## Ag2GeTeS2 (Imm2)
r2SCAN, harmonic results
lowest Γ-point optical phonon frequency (r2SCAN, negative if imaginary): 29 1/cm
r2SCAN maximum zone-center phonon frequency without the nonanalytic correction: 393 1/cm
lowest cell-doubling phonon frequency (r2SCAN, negative if imaginary): 12 1/cm
softest unstable phonon frequency calculated with the r2SCAN functional (negative, or 0 if there is none): 0 1/cm
r²SCAN maximum phonon frequency ω_max: 413 1/cm
r²SCAN mean phonon frequency: 153 1/cm

## Ne₆₃Li (Fm3̄m)
harmonic phonons (r2SCAN+rVV10, with PBEsol's Born charges) results
lowest Γ-point optical phonon frequency (r2SCAN, negative if imaginary): 24 1/cm
r2SCAN maximum zone-center phonon frequency without the nonanalytic correction: 151 1/cm
softest unstable phonon frequency calculated with the r2SCAN functional (negative, or 0 if there is none): 0 1/cm
r²SCAN maximum phonon frequency ω_max: 151 1/cm
r²SCAN mean phonon frequency: 72 1/cm
first phonon band gap edge ratio from r2SCAN (upper/lower, 1 when there is no gap): 1.14

## FeAlSi (Fdd2)
r2SCAN, harmonic results
lowest Γ-point optical phonon frequency (r2SCAN, negative if imaginary): 142 1/cm
r2SCAN maximum zone-center phonon frequency without the nonanalytic correction: 513 1/cm
lowest cell-doubling phonon frequency (r2SCAN, negative if imaginary): 90 1/cm
softest unstable phonon frequency calculated with the r2SCAN functional (negative, or 0 if there is none): 0 1/cm
r²SCAN maximum phonon frequency ω_max: 513 1/cm
r²SCAN mean phonon frequency: 280 1/cm

## vanadium cobalt silicide VCoSi (Pnma)
r2SCAN, harmonic results
lowest Γ-point optical phonon frequency (r2SCAN, negative if imaginary): 155 1/cm
r2SCAN maximum zone-center phonon frequency without the nonanalytic correction: 464 1/cm
lowest cell-doubling phonon frequency (r2SCAN, negative if imaginary): 106 1/cm
softest unstable phonon frequency calculated with the r2SCAN functional (negative, or 0 if there is none): 0 1/cm
r²SCAN maximum phonon frequency ω_max: 465 1/cm
r²SCAN mean phonon frequency: 288 1/cm